First-principles data

Q: What does r2SCAN+rVV10 give for RuSiO6 [P-1]?
A: The density is 3.27 g/cm³, the energy above competing phases is 104 meV/atom and the cohesive energy is 5.10 eV/atom.

Q: What does r2SCAN give for Cu5FeS4 [Pm]?
A: The plasma frequency is 0.37 eV, the rms Fermi velocity is 1.23 ×10⁵ m/s, the resistivity times mean free path is 531 ×10⁻¹⁶ Ω m², the lowest plasma frequency is 0.21 eV, the highest plasma frequency is 0.54 eV and the resistivity times mean free path along best axis is 327 ×10⁻¹⁶ Ω m².

Q: What does HSE06 give for Tl3LaY2Se6 [C2/m]?
A: The calculated least direct gap is 2.26 eV, the calculated band gap with spin-orbit coupling is 1.82 eV and the calculated least direct gap with spin-orbit coupling is 2.09 eV.

Q: What does r2SCAN give for BaPt4Zn6 [P-6m2]?
A: The reflectance (450 nm) is 60 %, the reflectance (550 nm) is 65 %, the reflectance (633 nm) is 69 % and the reflectance (650 nm) is 69 %.

Task: estimate the r2SCAN+rVV10 result for Fm-3m Al(111) on Pnma SrCaGe(001).
Answer: shortest distance across 2.50 Å and interface dipole 1.57 eV

Q: What does r2SCAN give for BiSc2TaO8 [Cmmm]?
A: The mean electron effective mass is 0.45 m_e.

Q: What does r2SCAN give for Hf3Pd2ZnAl3 [P-62m]?
A: The permittivity at 633 nm (ε1) is -3.8 and the permittivity at 633 nm (ε2) is 28.

Q: What does r2SCAN give for r-TiAl2?
A: The absorption of a small sphere in water (400 to 700 nm) is 15 μm²/μm³ and the absorption of a small sphere in water (700 to 1350 nm) is 4.8 μm²/μm³.

Q: What does HSE06 give for a substitutionally disordered alloy of La2MgRh0.5Ti0.5O6 [P21/c]?
A: The calculated band gap is 1.6 eV.

Q: What does r2SCAN and r2SCAN+rVV10 give for InGa2Te3 [C2/m]?
A: The electronic permittivity is 8.81, the ionic permittivity is 2.30, the refractive index is 2.97, the birefringence is 0.309, the reflectance below the gap is 0.246 and the electronic polarisability is 33.3 Å³ per formula unit.

Q: What does r2SCAN with spin–orbit coupling give for electrons in the conduction band of ordered AgIn0.5Al0.5Te2 [I-4]?
A: The Seebeck coefficient at 300 K (doping 1e+18 per cm³) is -219 μV/K, the Seebeck coefficient at 300 K (doping 1e+19 per cm³) is -76 μV/K and the Seebeck coefficient at 300 K (doping 1e+20 per cm³) is -53 μV/K.

Task: estimate the r2SCAN result for the (10-10) facet of 6H-perovskite Ba3ZnRu2O9 (outermost layer half a layer of Ba2Zn2, subsurface O).
Answer: outer atoms move out from slab middle (Ba) -0.15 Å and outer atoms move out from slab middle (Zn) -0.62 Å

Q: What does r2SCAN give for ZnBeSe2 [Pna21] (at 300 K)?
A: The median free path (heat carriers) is 170 nm, the median speed (heat carriers) is 2.5 km/s and the median lifetime (heat carriers) is 61 ps.

Task: estimate the r2SCAN+U result for In2CrWO8 [Cmmm].
Answer: electrons per atom (filled shells, W 5d) 2.9, band centre from the valence band top (filled shells, W 5d) -4.85 eV, electrons per atom (filled shells, O 2p) 4.9 and band centre from the valence band top (filled shells, O 2p) -2.95 eV

Task: estimate the GFN1-xTB (tight binding) result for ordered Ge2.5Si2.5C [Cm].
Answer: density of states within about 0.4 eV of the Fermi level 0.165 states/eV per atom

Task: estimate the r2SCAN+rVV10 with HSE06 band edges result for a Mg monovacancy (V_Mg) in MgBe2Te3 [Cc] (remark: further charges may be stable).
Answer: transition level above valence band (-1/-2) 1.28 eV and transition level below conduction band (-1/-2) 1.48 eV

Q: What does r2SCAN give for ScHf3Zr2N6 [C2/m]?
A: The resistivity times mean free path along worst axis is 14.4 ×10⁻¹⁶ Ω m².

Q: What does r2SCAN shifted to the HSE06 gap with spin–orbit coupling give for Rb4TlBr5 [I4/m]?
A: The refractive index at 589 nm (across c) is 1.76 and the refractive index at 589 nm (along c) is 1.79.

Task: estimate the SevenNet-0 (machine-learned potential) result for BaAu2GaGe [I-4m2] (-2.25% biaxial strain in the (110) plane, other dimensions held) (remark: without LO-TO splitting).
Answer: highest zone-center phonon frequency 158 cm-1

Task: estimate the r2SCAN result for Mo2Rh9Pd [P4/mmm].
Answer: resistivity times mean free path along worst axis 14.6 ×10⁻¹⁶ Ω m²

Q: What does r2SCAN give for Nb5S2 [I4/mmm]?
A: The lattice constant a is 3.320 Å and the lattice constant c is 22.27 Å.

Q: What does r2SCAN0 give for RbMgSbCl6 [P312]?
A: The volume is 32 Å³/atom.

Q: What does r2SCAN give for Cs2Zn2F7 [Cmmm]?
A: The net magnetic moment is 0.0 μB/atom.

Q: What does r2SCAN give for ordered Sr0.5Ca0.5Hf0.5Ti0.5O3 [F-43m] (remark: signs depend on the cell's orientation)?
A: The second-harmonic coefficient (d14) is 0.31 pm/V.

Q: What does r2SCAN give for BaPdTe2 [I-4m2]?
A: The elastic Debye temperature is 187.1 K.

Task: estimate the r2SCAN result for Y6In2O [Fm-3m].
Answer: magnetisation 0.18 T and spin polarisation at Fermi level 62 %

Task: estimate the r2SCAN result for La4Ir3Ge [Pmm2].
Answer: elastic constant (C44) 36.1 GPa, elastic constant (C55) 14.9 GPa and elastic constant (C66) 18.7 GPa

Q: What does r2SCAN give for K2LiBO3 [C2]?
A: The energy above hull is 0.0 meV/atom, the cohesive energy is 4.80 eV/atom and the density is 2.53 g/cm³.
In experiments on K2LiBO3 (C2), the density is 2.5 g/cm³ (single crystal, calculated from the measured cell, X-ray diffraction).

Task: estimate the PET-MAD-S 1.6 (machine-learned potential) result for MgRhAl [P-62m].
Answer: shear modulus (Hill average) 42.47 GPa, Young's modulus (Hill average) 112.4 GPa, elastic constant C11 152.1 GPa, elastic constant C12 82.82 GPa, elastic constant C13 84.32 GPa and elastic constant C33 145.2 GPa

Q: What does r2SCAN+rVV10 with HSE06 band edges give for GdVO4 (100) [I41/amd] with a Bi2Te2S (0001) [R-3m] overlayer (remark: 4f levels left out)?
A: The valence offset (film less substrate) is 3.15 eV.

Task: estimate the r2SCAN+rVV10 result for V2CTe2 [R-3m].
Answer: unscreened plasma energy of free electrons 2.21 eV, least unscreened plasma energy over polarisations 0.72 eV, lowest plasmon 19.90 eV, sunlight absorbed by an opaque piece 50 %, daylight through a 10 nm film 30 % and width of hyperbolic range 0.00 eV

Q: What does PBEsol give for Zr3TaPt2Ge4 [Cm] (remark: doubtful: the cell and its end members may not have kept one structure)?
A: The energy of mixing from Zr2PtGe2 and Ta2PtGe2 in the C2/m structure is 15.09 meV/atom.